First-principles data

Within DFT-HSE06, a thulium antisite on the tungsten site (Tm_W) in trigonal thulium actinium tungsten oxide TmAcWO6 (space group P312, trigonal) (remark: 4f levels left out) is found to have a trap level Et − Ev (0/−) of 0.77 eV, a trap depth Ec − Et (0/−) of 3.91 eV, a trap level Et − Ev (−/3−) of 1.81 eV and a trap depth Ec − Et (−/3−) of 2.87 eV.

Within DFT-HSE06, a tellurium antisite on the zinc site (Te_Zn) in defect chalcopyrite ZnGa2Te4 is found to have a trap level Et − Ev (−/2−) of 1.49 eV and a trap depth Ec − Et (−/2−) of 0.32 eV.

An oxygen vacancy (V_O) in zircon-type ZrSiO4 was studied in PBE0, where its trap level Et − Ev (2+/0) equals 3.76 eV, its trap level Et − Ev (0/−) equals 6.28 eV and its trap level Et − Ev (−/2−) equals 6.36 eV.

Within DFT-HSE06, a gallium antisite on the silver site (Ga_Ag) in tetragonal Ag2GaBO4 (space group I-4, tetragonal) (2a site at (0, 0, 0)) (remark: further charges may be stable) is found to have a trap level Et − Ev (2+/+) of 1.93 eV, a trap depth Ec − Et (2+/+) of 0.14 eV and a trap depth Ec − Et (+/0) of 0.04 eV.

Within r²SCAN with HSE06 band edges, Co on Sc's site in YSc3O6 (space group P21/m) (site 2e at 0.17 0.25 0.59) is found to have a trap level Et − Ev (−/2−) of 4.22 eV and a trap depth Ec − Et (−/2−) of 0.04 eV.

An arsenic-on-tantalum substitution (As_Ta) in anosovite-type Ta3N5 (site (0, 0.13, 0.56), multiplicity 8, Wyckoff letter f) was studied in DD-RSH-CAM, where its trap level Et − Ev (4+/3+) equals 0.80 eV and its trap depth Ec − Et (4+/3+) equals 1.55 eV.

Within DFT-HSE06, interstitial Cu in amorphous InGaZnO4 (mean over sites) (remark: this method failed its lab check; a learned potential made the glass; only 1 of 6 sites gave a value) is found to have a trap level Et − Ev (+/0) of 3.22 eV, a trap depth Ec − Et (+/0) of -0.44 eV, a trap level Et − Ev (0/−) of 3.36 eV and a trap depth Ec − Et (0/−) of -0.58 eV.

Within DD-RSH-CAM, O vacancy in dolomite CaMg(CO3)2 (space group R-3) is found to have a trap level Et − Ev (2+/+) of 4.23 eV, a trap depth Ec − Et (2+/+) of 5.99 eV, a trap level Et − Ev (+/0) of 4.81 eV, a trap depth Ec − Et (+/0) of 5.42 eV, a trap level Et − Ev (0/−) of 8.09 eV and a trap depth Ec − Et (0/−) of 2.14 eV.

As measured, Ge (Fd-3m) has a defect level below the conduction band of 0.013 eV (for As, donor, substitutional) and a defect level below the conduction band of 0.01404 eV (for As, substitutional donor). Within DFT-HSE06, an arsenic substitutional (As_Ge) in diamond-cubic Ge (space group Fd-3m, cubic) (remark: further charges may be stable) is found to have a trap level Et − Ev (+/0) of 0.77 eV and a trap depth Ec − Et (+/0) of 0.00 eV.

Within DD-RSH-CAM, a nitrogen vacancy (V_N) in zinc-blende AlN is found to have a trap level Et − Ev (3+/2+) of 1.25 eV, a trap depth Ec − Et (3+/2+) of 4.32 eV, a trap level Et − Ev (2+/+) of 1.66 eV, a trap depth Ec − Et (2+/+) of 3.91 eV, a trap level Et − Ev (+/0) of 4.80 eV and a trap depth Ec − Et (+/0) of 0.77 eV.

An aluminum-on-titanium substitution (Al_Ti) in pre-perovskite PbTiO3 (space group I4/m, tetragonal) was studied in r²SCAN with HSE06 band edges (remark: further charges may be stable), where its trap level Et − Ev (0/−) equals 0.84 eV and its trap depth Ec − Et (0/−) equals 2.67 eV.

A beryllium-on-aluminum substitution (Be_Al) in hexagonal lanthanum magnesium aluminum sulfide La3MgAlS7 (space group P6_3, hexagonal) was studied in r²SCAN with HSE06 band edges, where its trap level Et − Ev (+/−) equals 0.63 eV and its trap depth Ec − Et (+/−) equals 2.74 eV.

A chlorine-on-oxygen substitution (Cl_O) in tetragonal magnesium zinc oxide Mg3ZnO4 (space group P4/mmm, tetragonal) (Wyckoff 1d, x = 0.5, y = 0.5, z = 0.5) was studied in DFT-HSE06, where its trap level Et − Ev (+/0) equals 4.49 eV and its trap depth Ec − Et (+/0) equals 0.03 eV.

Within DFT-r2SCAN, a defect pair of a silicon vacancy and a fluorine-on-oxygen substitution (V_Si–F_O) in tetragonal HfSiO4 (space group I4_1/amd, tetragonal) (remark: the host may rearrange around F_O–v_Si(+2); a lower state of F_O–v_Si(+2) may be missing; F_O–v_Si(+1) can rearrange into a lower defect; the host may rearrange around F_O–v_Si(+1); F_O–v_Si can rearrange into a lower defect) is found to have a trap level Et − Ev (2+/+) of 0.41 eV.

Within DD-RSH-CAM, interstitial K in K4SnO4 (space group P-1) is found to have a trap level Et − Ev (+/0) of 6.27 eV and a trap depth Ec − Et (+/0) of 0.12 eV.

Within r²SCAN with HSE06 band edges, a nitrogen vacancy (V_N) in orthorhombic BaSi6N8 (space group Imm2, orthorhombic) (Wyckoff site 4c, atomic coordinates 0.22, 0, 0.54) is found to have a trap level Et − Ev (−/2−) of 4.24 eV and a trap depth Ec − Et (−/2−) of 0.28 eV.